Simulation summary

formula; space group; theory; remark; result
Be2Ge2As3P; No. 5; DFT (r2SCAN); signs depend on the cell's orientation; "e34 -0.11 C m⁻²; e36 -0.08 C m⁻²"
BGGS; No. 1; DFT (r2SCAN); signs depend on the cell's orientation; "e11 0.00 C m⁻²; e12 0.02 C m⁻²; e13 -0.04 C m⁻²; e14 0.18 C m⁻²; e15 0.28 C m⁻²; e16 -0.04 C m⁻²"
ordered Mg0.5Hg0.5Se; No. 8; r2SCAN+rVV10 and r2SCAN; signs depend on the cell's orientation; "e11 -0.27 C m⁻²; e12 0.18 C m⁻²; e13 0.18 C m⁻²; e15 -0.14 C m⁻²; e24 0.26 C m⁻²; e26 0.14 C m⁻²"
LaScO2S; No. 99; DFT (r2SCAN); signs depend on the cell's orientation; "e15 0.23 C m⁻²; e31 0.11 C m⁻²; e33 0.77 C m⁻²"
CaLaCrTiO6; No. 7; r2SCAN+U and HSE06; signs depend on the cell's orientation; "e11 0.27 C m⁻²; e12 -0.17 C m⁻²; e13 -0.20 C m⁻²; e15 -0.20 C m⁻²; e24 0.09 C m⁻²; e26 0.01 C m⁻²"
SnV4S8; No. 216; r2SCAN+U and PBEsol+U; signs depend on the cell's orientation; "e34 -0.04 C m⁻²; e36 0.09 C m⁻²"
ordered Mg0.5Cd0.5O; No. 8; DFT (r2SCAN); signs depend on the cell's orientation; "e11 -0.94 C m⁻²; e12 0.35 C m⁻²; e13 0.54 C m⁻²; e15 -0.32 C m⁻²; e24 0.78 C m⁻²; e26 0.34 C m⁻²"
Ag2HgSiSe2S2; C2; DFT (r2SCAN); signs depend on the cell's orientation; "e34 0.33 C m⁻²; e36 -0.51 C m⁻²"
Cu2GaAlSe2S2; No. 5; DFT (r2SCAN); signs depend on the cell's orientation; "e34 -0.06 C m⁻²; e36 0.04 C m⁻²"
KLaSiSe4; P21; r2SCAN+rVV10 and r2SCAN; signs depend on the cell's orientation; "e34 -0.04 C m⁻²; e36 0.04 C m⁻²"
zirconium oxysulfide; No. 198; DFT (r2SCAN); signs depend on the cell's orientation; e14 -0.57 C m⁻²